DFT results

Sc3Ru4Sn (Im-3m) by PBEsol → cell volume 253.4 Å³, number of formula units Z 2
Nb-Ru-Ag compound NbRu₂Ag (Fm3̄m, no. 225) by LDA → cell volume (16 atoms) 238.6 Å³, volume per atom 14.91 Å³
molybdenum monophosphide (MoP) (Pnma, no. 62) by LDA → cell volume 111.7 Å³, number of atoms in the cell 8, volume per atom 13.96 Å³
PuPd5 (Cmmm) by r²SCAN → cell volume 199.6 Å³, number of formula units Z 2, volume per atom 16.63 Å³
nickel rhodium oxide (Ni₁₃Rh₂O₁₆) (R3̄m, no. 166) by r2SCAN+U → cell volume (hexagonal axes, Z = 3) 889.1 Å³, volume per atom 9.560 Å³
Na₄Ga₃Ti₃O₁₂Cl (P4̄3n, no. 218) by r²SCAN → cell volume (46 atoms) 800.9 Å³, volume per atom 17.41 Å³
Tb-Pt-Bi compound TbPtBi (F4̄3m, no. 216) by PBEsol → cell volume 296.2 Å³, number of formula units Z 4
CaB₂C₁₆ (Cmmm, no. 65) by r²SCAN → cell volume (38 atoms) 442.3 Å³
Na₂BaLa₂Ti₄O₁₃ (I4/mmm, no. 139) by r²SCAN → cell volume 550.9 Å³, number of formula units Z 2
Pt-Co-Cu-Al compound PtCoCu₂Al₄ (I4/mmm, no. 139) by PBEsol → cell volume (16 atoms) 206.1 Å³
La10Co2Si5 (I422) by r²SCAN → cell volume (34 atoms) 931.6 Å³
Na4Li2FeO4 (P42/nmc) by PBE+U → cell volume 269.5 Å³, number of atoms in the cell 22, volume per atom 12.25 Å³
lanthanum magnesium oxide (La₃MgO) (Pm3̄m, no. 221) by r²SCAN → cell volume (Z = 1) 134.3 Å³, volume per atom 26.87 Å³
GeSc2Se2Te2 (I-4m2) by PET-MAD-S 1.6 (machine-learned potential) → cell volume 374.7 Å³, number of atoms in the cell 14
manganese tin carbide (Mn₃SnC) (Pm3̄m, no. 221) by PBE → cell volume (Z = 1) 58.82 Å³
Ir-Al compound IrAl (R3̄m, no. 166) by PBE → cell volume (hexagonal axes, 6 atoms) 82.32 Å³, volume per atom 13.72 Å³